DFT results

pyrochlore Ta₂Ca₂O₇, at 2.5 GPa / DFT (r2SCAN) / lowest zone-centre optic mode frequency (negative when imaginary) 54.70 cm-1 / orientationally averaged electronic relative permittivity ε_r,∞ 4.485 / n_∞ (orientational average) 2.118 / double refraction (n_e − n_o) 0.000
ZnPd₅As (P4/mmm) / DFT (PBEsol) / lowest zone-centre optic mode frequency (negative when imaginary) 89.75 cm-1
Ga₂InP₃ (Pmm2) / DFT (r2SCAN) / lowest zone-centre optic mode frequency (negative when imaginary) 60.77 cm-1 / κ_l,avg (300 K) 42.61 W/mK / mean phonon thermal conductivity κ_ph at 300 K, excluding phonon-isotope scattering 44.10 W/mK
HfS₂ (R3̄m), at 0.5 GPa / PET-OMat-S+D3(BJ) (machine-learned potential) / lowest zone-centre optic mode frequency (negative when imaginary) 144.8 cm-1
ZnCd₂MgSO₃ (Pm), +0.8% uniaxial strain along [010] / hybrid DFT (HSE06) / lowest zone-centre optic mode frequency (negative when imaginary) 67.21 cm-1
ordered BaMg₀.₅Cd₁.₅Ge₂ (C222), +0.5% biaxial strain in the (001) plane / PET-OMAD-S (machine-learned potential) / lowest zone-centre optic mode frequency (negative when imaginary) 35.03 cm-1
Cu₂TiSi (F4̄3m) / SevenNet-0 (machine-learned potential) / lowest zone-centre optic mode frequency (negative when imaginary) 134.1 cm-1
SnPbSe₂ (P4/mmm) / DFT (PBEsol) / lowest zone-centre optic mode frequency (negative when imaginary) -36.67 cm-1
Cs₃H₂F (Immm), at 1.5 GPa / hybrid DFT (HSE06) / lowest zone-centre optic mode frequency (negative when imaginary) 43.63 cm-1
layered perovskite Ta₂SrK₂O₇ / DFT (r2SCAN) / lowest zone-centre optic mode frequency (negative when imaginary) 67.62 cm-1 / orientationally averaged electronic relative permittivity ε_r,∞ 3.836 / n_∞ (orientational average) 1.959 / double refraction (n_e − n_o) -0.111
Zn₅MgO₆ (P3̄m1), +1% uniaxial strain along [0001], other dimensions held / DFT (PBEsol) / lowest zone-centre optic mode frequency (negative when imaginary) 63.33 cm-1
Cd2BeSeTe2 (P3m1) / DFT (r2SCAN) / lowest zone-centre optic mode frequency (negative when imaginary) 27.07 cm-1 / κ_l,avg (300 K) 4.271 W/mK / κ_L perpendicular to c at 300 K 4.514 W/mK / mean phonon thermal conductivity κ_ph at 300 K, excluding phonon-isotope scattering 4.355 W/mK
ordered Hg₀.₄Zn₀.₆S₀.₄Se₀.₆ (R3m), on the lattice of Cd2Zn3S2Se3 / PET-OMat-S (machine-learned potential) / lowest zone-centre optic mode frequency (negative when imaginary) 21.86 cm-1
V2In (I4/mmm) / DFT (PBEsol) / lowest zone-centre optic mode frequency (negative when imaginary) 164.2 cm-1 / phonon-limited basal-plane resistivity at 300 K 11.67 μΩ-cm / 300 K lattice-scattering resistivity along c 78.55 μΩ-cm / electron-phonon coupling constant λ 0.257 / conduction-electron mean free path at 300 K 7.519 nm
Hg₃PI₃ (Pm) / DFT (PBEsol) / lowest zone-centre optic mode frequency (negative when imaginary) 18.08 cm-1
Zn2C (P63/mmc), on the lattice of Al2C / PET-MAD-S 1.6 (machine-learned potential) / lowest zone-centre optic mode frequency (negative when imaginary) 29.76 cm-1
AuZr₂Y (P4mm) / hybrid DFT (HSE06) / lowest zone-centre optic mode frequency (negative when imaginary) 86.13 cm-1
Cs2HgSe2 (I4/mmm) / DFT (r2SCAN) / lowest zone-centre optic mode frequency (negative when imaginary) 10.61 cm-1
In₇N₃Sb₄ (R3), at 4 GPa / DFT (r2SCAN) / lowest zone-centre optic mode frequency (negative when imaginary) 43.31 cm-1
RuRhMnHf (P4̄2m) / PET-OMat-S (machine-learned potential) / lowest zone-centre optic mode frequency (negative when imaginary) 81.33 cm-1
Hf₂Si (I4/mcm), +2.4% biaxial strain in the (001) plane / hybrid DFT (HSE06) / lowest zone-centre optic mode frequency (negative when imaginary) 100.5 cm-1
Ti₂S (P6₃/mmc) / PET-OMAD-S (machine-learned potential) / lowest zone-centre optic mode frequency (negative when imaginary) 108.3 cm-1
PbMg₂SiP₄ (I4̄), on the lattice of Mg2PbSiAs4 / PET-OMat-S (machine-learned potential) / lowest zone-centre optic mode frequency (negative when imaginary) 96.47 cm-1
β1-Cu3Al (Fm-3m), +1.5% uniaxial strain along [111] / DFT (r2SCAN) / lowest zone-centre optic mode frequency (negative when imaginary) 152.4 cm-1
AlCuW (Imma) / DFT (PBEsol) / lowest zone-centre optic mode frequency (negative when imaginary) 109.1 cm-1 / electron-phonon coupling constant λ 0.258 / conduction-electron mean free path at 300 K 7.643 nm
GaAl2BP4 (R3m), -2.4% biaxial strain in the (0001) plane / DFT (r2SCAN) / lowest zone-centre optic mode frequency (negative when imaginary) 79.49 cm-1 / orientationally averaged electronic relative permittivity ε_r,∞ 8.588 / n_∞ (orientational average) 2.930
Ti₂GeAs₃ (P4̄m2) / DFT (PBEsol) / lowest zone-centre optic mode frequency (negative when imaginary) 91.40 cm-1
ordered Mg₀.₂₅Cd₀.₇₅S₀.₅Se₀.₅ (R3m) / PET-OMAD-S (machine-learned potential) / lowest zone-centre optic mode frequency (negative when imaginary) 27.90 cm-1
RhTi₂ (I4/mmm), -3% uniaxial strain along [001] / DFT (PBEsol) / lowest zone-centre optic mode frequency (negative when imaginary) 179.5 cm-1
BiSrBaSbO₆ (R3) / LC-ωPBE / lowest zone-centre optic mode frequency (negative when imaginary) 53.18 cm-1
Ag₂SrSiS₃Se (P1) / DFT (r2SCAN) / lowest zone-centre optic mode frequency (negative when imaginary) 48.33 cm-1
PtMoTiHf (P4mm) / DFT (PBEsol) / lowest zone-centre optic mode frequency (negative when imaginary) 105.1 cm-1